r2SCAN meta-GGA gives orthorhombic BiTlKF6 [Pmmm] a shear modulus of 24 GPa and a Young's modulus E of 65 GPa.
GGA-PBEsol gives LiLaTi2O6 [R3] (remark: doubtful) an orientationally averaged effective hole mass (harmonic average) of 2.968 mₑ.
r²SCAN+SOC gives orthorhombic CrMg2CaN4 [Pmn21] an intrinsic S at 900 K of -92 μV K⁻¹.
r²SCAN+rVV10 gives monoclinic CoLa2 [C2/m] an average La Bader charge of 0.64 e and an average Co Bader charge of -1.29 e.
r²SCAN+rVV10 shifted to the HSE06 gap gives tetragonal ordered Cs0.6Li0.4Br0.6Cl0.4 [I4/mmm] a zero-frequency electronic refractive index of 1.66, an ε∞ of 2.76, a refractive index n (λ = 589 nm) of 1.69, a long-wavelength refractive-index anisotropy of 0.008, a birefringence Δn at 589 nm of 0.008 and a constringence of 42.
r²SCAN+rVV10 predicts that orthorhombic NH4F·NH3 [Pca21] has a heat capacity per unit mass at constant volume and 298 K of 1.86 J g⁻¹ K⁻¹.
r²SCAN+rVV10 predicts that BaIrSi [P4/nmm] has a fractional change in magnetic moment per fractional change in volume of -2.46 and a K of 26.1 GPa.
r²SCAN+rVV10 gives trigonal AcH2Br [P-3m1] a monolayer electron affinity χ of 3.45 eV, a layer thickness d (between outermost atomic centres) of 7.67 Å, a monolayer strain on release from the crystal of 0.0 %, a stacking period per layer in the parent crystal of 10.74 Å and a shortest interatomic distance between layers of 3.92 Å.
r2SCAN meta-GGA predicts that monoclinic Sn3PdY2 [Cm] has a NN Pd–Sn separation of 2.63 Å and a NN Y–Sn separation of 3.11 Å.
r2SCAN meta-GGA predicts that monoclinic La3Te2S2 [C2/m] has a ⟨dNN⟩ (La site, 6-fold coordination) of 3.069 Å.
HSE06 hybrid DFT predicts that In on Ga's site next to a vacancy of O in β-Ga2O3 [C2/m] has a total magnetic moment in charge state +2 of 0 μB and a total magnetic moment in charge state 0 of 0 μB.
r2SCAN meta-GGA predicts that tetragonal Rh4RuCr3 [I4/mmm] has a formation energy per atom of -0.12 eV per atom.